DFT results

Formula & Symmetry & Case & Functional & Result \\
\hline
tetragonal YCuAsP & P4/nmm & - & r2SCAN & density 6.04 g cm⁻³; cohesive energy 4.56 eV atom⁻¹; N(E$_F$) 0.177 per eV per atom \\
Si2GeSn & P-4m2 & -2% biaxial strain in the (001) plane & PBEsol & VRH shear modulus G 46.22 GPa; isotropic Young's modulus in the Voigt–Reuss–Hill (VRH) scheme 115.6 GPa; elastic stiffness constant C$_{11}$ 150.0 GPa; elastic stiffness constant C$_{12}$ 28.21 GPa; elastic stiffness constant C$_{13}$ 52.09 GPa; elastic stiffness constant C$_{33}$ 131.6 GPa \\
tetragonal NiCu$_3$ & P4/mmm & - & PBEsol & density of states N(E) averaged over approximately E$_F$ ± 0.2 eV 0.560 states/eV per atom; ⟨v$_F$⟩ 4.994 10⁵ m/s; orientationally averaged unscreened plasma frequency 6.425 eV; intraband plasma frequency ω$_p$ (E ∥ ab) 6.448 eV; free-carrier plasma energy in the c direction 6.379 eV; orientationally averaged ρλ figure of merit 7.024 10⁻¹⁶ Ω m² \\
tetragonal DyBiThO$_2$ & P4/nmm & - & r2SCAN & mean atomic volume 20.5 Å³/atom \\